Simulation summary

Compound  Space group  System  Theory  Remark  Calculated band gap [eV]  experiment
Li<sub>3</sub>SbO<sub>4</sub>  P2/c, No. 13  -  DD-r²SCANH with spin-orbit coupling  -  6.85  -
Cs<sub>3</sub>TmY<sub>2</sub>Te<sub>6</sub>  C2/m, No. 12  -  HSE  4f levels left out  1.94  -
AgPd<sub>2</sub>(PO<sub>4</sub>)<sub>2</sub>  Fddd, No. 70  -  HSE  -  0.14  -
La4Ga6O15  Ima2  -  HSE  -  4.73  -
Rb2PdI2Br4  I4/mmm  -  HSE  -  1.05  -
GaBiTe  Pnma, No. 62  -  r²SCAN  -  0.60  -
ordered WS<sub>1.5</sub>Te<sub>0.5</sub>  P3m1, No. 156  ε_[11-20] = +1%, uniaxial  B1WC  -  1.03  -
Y<sub>5</sub>InTe<sub>4</sub>  I4/m, No. 87  -  r²SCAN+rVV10  -  0.00  -
Ga<sub>2</sub>Te<sub>2</sub>S<sub>3</sub>  C2/m, No. 12  -  rev-vdW-DF2  -  0.44  -
In2GaAlP4  R3m  -  HSE03  -  1.53  Al0.25Ga0.25In0.5P (alloy, F-43m): band gap = 2.25 eV (disordered alloy, at direct-indirect crossover composition)
Cr3NiP4  Pm  -  PBEsol+DMFT  -  0.00  -
Zn<sub>2</sub>V<sub>2</sub>O<sub>7</sub>  P-1, No. 2  -  HSE  -  3.67  -
CsAgTe  P-6m2, No. 187  -  HSE  -  1.38  -
PbZn<sub>2</sub>SnS<sub>4</sub>  Pmmm, No. 47  in the PbCd<sub>2</sub>SnS<sub>4</sub> lattice  HSE  -  0.00  -
LaPtZnAl<sub>2</sub>  I4mm, No. 107  -  r²SCAN  -  0.00  -
ordered SnS<sub>0.5</sub>Se<sub>0.5</sub>Te  P3m1, No. 156  +2% biaxial strain parallel to (0001), zero out-of-plane strain  r²SCAN+D3(BJ)  -  0.00  -